First-principles data

rev-vdW-DF2 run on tetragonal In2SeCl4 [I4/mmm, No. 139] finished: volume of the conventional unit cell = 431.1 Å³, number of formula units Z = 2, volume per atom = 30.79 Å³
HSE06 hybrid DFT run on Cu3Ni2 [C2/m] finished: unit cell volume (10 atoms) = 113.4 Å³, volume per atom = 11.34 Å³
r2SCAN+D3(BJ)-ATM run on hexagonal InGaSSe [P6_3mc, No. 186] finished: unit cell volume (8 atoms) = 204.5 Å³, volume per atom = 25.57 Å³
r2SCAN meta-GGA run on monoclinic Ta2Ni9Cu [C2/m, No. 12] finished: volume of the conventional unit cell = 279.1 Å³, number of atoms in the cell = 24
GGA-PBE run on Sn2SiGeO8 [P1] finished: cell volume V = 225.4 Å³, number of formula units Z = 1
r2SCAN+rVV10 run on monoclinic Tb2OCl3 [C2/m, No. 12] finished: unit cell volume (Z = 4) = 522.0 Å³, volume per atom = 21.75 Å³
GGA-PBEsol run on LuPb2NbO6 [P4/mmm] finished: volume of the conventional unit cell = 141.1 Å³, number of atoms in the cell = 10
PBEsol+D3 run on hexagonal Ca2InCuP2 [P-6m2, No. 187] finished: unit cell volume (6 atoms) = 121.1 Å³
r2SCAN+U run on monoclinic Ni(VO)2(PO4)2 [P2_1/c, No. 14] finished: volume of the unit cell = 336.9 Å³, number of atoms in the cell = 30, volume per atom = 11.23 Å³
r2SCAN meta-GGA run on Y5Ag2Bi [I4/mcm] finished: cell volume V = 879.4 Å³, number of formula units Z = 4
SevenNet-l3i5 (machine-learned potential) run on monoclinic La6GeTe3S2 [C2/m, No. 12] finished: volume of the conventional unit cell (Z = 2) = 740.1 Å³
r2SCAN+rVV10 run on orthorhombic IrMo3Te5 [Pmc2_1, No. 26] finished: cell volume V = 1724 Å³, number of formula units Z = 8
MS-PBEl run on rhombohedral zinc germanium diarsenide [R3m, No. 160] finished: unit cell volume (hexagonal axes) = 277.9 Å³, number of formula units Z = 3, volume per atom = 23.16 Å³
SevenNet-l3i5 (machine-learned potential) run on marcasite-type FeSe2 [Pnnm] finished: unit-cell volume = 100.3 Å³, number of atoms in the cell = 6
DFT-LDA run on triclinic Sn3ZnO4 [P-1, No. 2] finished: volume of the unit cell = 266.0 Å³, number of atoms in the cell = 16
mBEEF run on tetragonal Co2NbSi2 [I4/mmm, No. 139] finished: unit cell volume (Z = 2) = 123.0 Å³
SevenNet-l3i5+D3(BJ) (machine-learned potential) run on CsInSe2 [C2/c] finished: unit cell volume = 588.3 Å³, number of atoms in the cell = 16
GGA-PBEsol run on cubic Hf4CN3 [Pm-3m, No. 221] finished: unit cell volume = 93.25 Å³, number of atoms in the cell = 8
r2SCAN meta-GGA run on hexagonal MnPdP [P-62m, No. 189] finished: unit-cell volume = 122.9 Å³, number of atoms in the cell = 9, volume per atom = 13.66 Å³
SevenNet-0 (machine-learned potential) run on monoclinic FePdSn2Pb2 [C2, No. 5] finished: unit cell volume = 266.1 Å³, number of atoms in the cell = 12
r2SCAN meta-GGA run on hexagonal LaTl2 [P6/mmm, No. 191] finished: volume of the conventional unit cell = 88.80 Å³, number of atoms in the cell = 3
GGA-PBEsol run on tetragonal ordered Mo2.5W0.5Co [P-4m2, No. 115] finished: volume of the unit cell (8 atoms) = 113.3 Å³, volume per atom = 14.16 Å³
r2SCAN meta-GGA run on cubic Mn4CuTe8 [F-43m, No. 216] finished: volume of the unit cell = 1390 Å³, number of atoms in the cell = 52
r2SCAN meta-GGA run on monoclinic TeSO6 [C2/m, No. 12] finished: cell volume V = 430.1 Å³, number of formula units Z = 4, volume per atom = 13.44 Å³
GGA-PBEsol run on trigonal AgCuSb2 [P-3m1, No. 164] finished: conventional cell volume (Z = 1) = 83.74 Å³
r2SCAN meta-GGA run on Nb6PdAu [Pm-3] finished: cell volume = 140.3 Å³, number of atoms in the cell = 8
r2SCAN+U run on perovskite SrUO3 finished: cell volume V (Z = 4) = 322.8 Å³, volume per atom = 16.14 Å³
HSEsol run on chalcopyrite silver aluminium diselenide finished: volume of the unit cell (16 atoms) = 383.5 Å³
GGA-PBEsol run on orthorhombic strontium tungsten oxide [Cmc2_1, No. 36] finished: conventional cell volume (Z = 4) = 320.4 Å³
rVV10 run on TiMoTe4 [P-6m2] finished: conventional cell volume (6 atoms) = 164.6 Å³
r2SCAN meta-GGA run on tetragonal GeS2 [I-42d] finished: unit cell volume (12 atoms) = 289.8 Å³
CHGNet 0.3.0 (machine-learned potential) run on tetragonal Hf2Pd [I4/mmm, No. 139] finished: unit-cell volume = 117.8 Å³, number of atoms in the cell = 6